Computed values

At the r2SCAN meta-GGA level, CaYO<sub>2</sub>(O<sub>2</sub>) (Cm) shows a main component V<sub>zz</sub> of the EFG tensor at Ca of 2.89 ×10²¹ V/m², a calcium electric field gradient (EFG) asymmetry parameter of 0.40, a magnitude of the Ca quadrupole coupling constant of 2.85 MHz, a highest NQR transition frequency for Ca of 0.601 MHz, a main component V<sub>zz</sub> of the EFG tensor at Y of -3.75 ×10²¹ V/m² and an yttrium electric field gradient (EFG) asymmetry parameter of 0.29. According to r2SCAN meta-GGA, Ti<sub>6</sub>WCo<sub>5</sub> (Immm) has a magnitude of the Ti spin magnetic moment with spin-orbit coupling of 0.32 μ_B, a magnitude of the Co spin magnetic moment with spin-orbit coupling of 1.31 μ_B and a net spin moment μ<sub>S</sub> from a spin-orbit calculation of 3.06 μB per formula unit. At the r2SCAN+rVV10 level, the cubic Nb<sub>3</sub>Ge (110)/orthorhombic W<sub>2</sub>C (010) interface shows a work of separation of 5.77 J/m², a shortest distance across the interface of 2.09 Å and a contact potential difference V<sub>CPD</sub> of -1.03 eV. At the HSE06 hybrid DFT level, Sr3In2O6 (I4/mmm) (-1.5% biaxial strain in the (001) plane) shows a calculated minimum direct band gap of 3.381 eV. According to r2SCAN meta-GGA, Na<sub>3</sub>ErY<sub>2</sub>S<sub>6</sub> (C2/m) has an electron effective mass along the a axis of 0.51 m₀, an electron mass parallel to the b-axis of 0.51 m₀ and an electron effective mass perpendicular to the ab plane of 0.73 m₀. At the r2SCAN+rVV10 level, the (2-1-13) surface of Hf2Te3 (R-3) shows a surface energy γ of 0.69 J/m². According to r2SCAN+rVV10, AgAuS (P2<sub>1</sub>/m) has a shear modulus of elasticity of 12 GPa and a Young's modulus of elasticity of 33 GPa. According to r2SCAN meta-GGA, the Mössbauer hyperfine parameters of 121Sb in CrSb<sub>2</sub>F (I4/mmm) has an isomer shift (IS) at the Sb site relative to InSb of -2.24 mm/s, a Sb quadrupole coupling constant of 2.92 mm/s, a main component V<sub>zz</sub> of the EFG tensor at Sb of -6.65 ×10²¹ V/m² and an antimony electric field gradient (EFG) asymmetry parameter of 0.00. At the r2SCAN meta-GGA level, Ca<sub>8</sub>Rh<sub>3</sub>Au<sub>2</sub> (Cmmm) shows a width of the photon-energy range with hyperbolic dispersion of 0.00 eV and an average interband ε₂ between 800 and 2500 nm of 36. According to r2SCAN+rVV10, GaSnBi (I4mm) has a magnetic moment per atom of 0.00 μB/atom. According to DFT (PBE), cadmium chloride (R-3m) (remark: without LO-TO splitting) has a highest phonon wavenumber at q = 0 (without LO–TO splitting) of 205 1/cm. At the r2SCAN+rVV10 level, the (100) facet of Cd<sub>5</sub>OS<sub>4</sub> (I-4m2) shows a depth of the conduction band minimum below the vacuum level in semilocal DFT of 5.12 eV and a surface ionisation energy I at the semilocal level of 6.27 eV. At the r2SCAN meta-GGA level, LaMg<sub>2</sub>N<sub>2</sub> (P-3m1) shows a reflectivity at 450 nm of 23 %, a reflectivity at 550 nm of 15 %, a reflectivity at 633 nm of 24 % and a reflectivity at 650 nm of 29 %. According to r2SCAN meta-GGA, Rb<sub>2</sub>Zn<sub>3</sub>O<sub>4</sub> (C2/c) has an effective mass m<sub>n</sub>* for electrons 10° away from [101] of 0.30 m₀ and a m<sub>e</sub>* perpendicular to that axis of 0.32 m₀. At the r2SCAN meta-GGA level, the Mössbauer hyperfine parameters of 119Sn in SrRhIrSn<sub>2</sub> (P4/nmm) shows an average Mössbauer isomer shift (IS) referenced to CaSnO<sub>3</sub> or SnO<sub>2</sub> of 1.65 mm/s. At the r2SCAN meta-GGA level, C15 TiCr<sub>2</sub> shows a real part of the dielectric constant at a wavelength of 633 nm of -8.0 and a dielectric loss factor ε″ at 633 nm wavelength of 47.